DFT results

Crystal & Space group & Theory & Result \\
\hline
marcasite FeTe2 & Pnnm & DFT (PBEsol) & cell volume V (6 atoms) 122.2 Å³ \\
orthorhombic SiO2 (silica) & Ama2, #40 & r2SCAN meta-GGA & cell volume 365.7 Å³; number of formula units Z 8 \\
monoclinic Zr2Al2C3 & C2/m, #12 & MACE-MPA-0 (machine-learned potential) & cell volume V (Z = 2) 183.5 Å³ \\
tetragonal Nb5Ir4Pd & P4/mmm, #123 & r2SCAN meta-GGA & volume of the conventional unit cell (Z = 1) 159.2 Å³; volume per atom 15.92 Å³ \\
rhombohedral Ba3Mn10O17 & R-3m, #166 & PBE+U & unit cell volume (hexagonal axes) 1187 Å³; number of formula units Z 3 \\
orthorhombic NaInH4 & Cmcm, #63 & r2SCAN meta-GGA & cell volume V 358.6 Å³; number of atoms in the cell 24 \\
CuSb2GaTe5 & P3m1 & PBE+D3(BJ) & cell volume V 242.3 Å³; number of atoms in the cell 9; volume per atom 26.92 Å³ \\
orthorhombic NiGe2 (nickel digermanide) & Cmce, #64 & r2SCAN meta-GGA & unit cell volume 355.4 Å³; number of atoms in the cell 24 \\
orthorhombic Hf2VFeAl2 & Amm2, #38 & r2SCAN meta-GGA & conventional cell volume (24 atoms) 392.2 Å³ \\
stranskiite (CuZn2(AsO4)2) & - & r2SCAN+U & conventional cell volume (13 atoms) 155.9 Å³; volume per atom 11.99 Å³ \\
cubic Pd3Zn & Fm-3m, #225 & SCAN+rVV10 & conventional cell volume 229.8 Å³; number of formula units Z 4 \\
ellisite (Tl3AsS3) & R3m & r2SCAN meta-GGA & unit cell volume (hexagonal axes, 21 atoms) 581.3 Å³ \\